RhIr$_{2}$Pt$_{2}$ [C2/m] was studied in r2SCAN, where its elastic stiffness constant C$_{44}$ equals 182 GPa, its elastic stiffness constant C$_{55}$ equals 141 GPa, its elastic stiffness constant C$_{66}$ equals 185 GPa, its elastic stiffness constant C$_{15}$ equals 31.1 GPa, its elastic stiffness constant C$_{25}$ equals -1.1 GPa and its elastic stiffness constant C$_{35}$ equals -27.9 GPa.
Within r2SCAN+rVV10, palladium gold telluride (Pd₂AuTe₄) [C2/m, no. 12] is found to have an elastic stiffness constant C$_{46}$ of -2.8 GPa.
Within r2SCAN+U, BiCoO(PO$_{4}$) [P2$_{1}$/c] is found to have an elastic stiffness constant C$_{46}$ of 7.0 GPa.
Na$_{3}$VO$_{3}$S [R3c] was studied in r2SCAN, where its elastic stiffness constant C$_{11}$ equals 59.5 GPa, its elastic stiffness constant C$_{12}$ equals 29.1 GPa, its elastic stiffness constant C$_{13}$ equals 28.6 GPa, its elastic stiffness constant C$_{33}$ equals 64.8 GPa, its elastic stiffness constant C$_{44}$ equals 24.4 GPa and its elastic stiffness constant C$_{14}$ equals 5.8 GPa.